Q: What does r²SCAN+U give for monoclinic VCu<sub>4</sub>O<sub>4</sub> (P2<sub>1</sub>/c)?
A: The unit cell volume (Z = 4) is 412.9 Å³.

Q: What does rev-vdW-DF2 give for trigonal Ge<sub>2</sub>Al<sub>2</sub>S<sub>5</sub> (P-3m1)?
A: The conventional cell volume (Z = 1) is 171.6 Å³ and the volume per atom is 19.06 Å³.